DFT results

When Ga3AlN4 (#121) (temperature: 300) is calculated with Boltzmann equation in the hybrid HSE06, the mean lattice thermal conductivity in HSE06 at 300 K is 123.1 W/(m K), the lattice thermal conductivity in its worst direction at 300 K by the Boltzmann equation in HSE06 is 121.09 W/(m K), the ratio of the best direction's lattice thermal conductivity to the worst's at 300 K by the Boltzmann equation in HSE06 is 1.02, the mean width of the phonons, as a share of their frequency, at 300 K by the Boltzmann equation in HSE06 is 0.33 % and the share of the lattice thermal conductivity that is tunnelling between modes at 300 K by the Boltzmann equation in HSE06 is 0.16 %.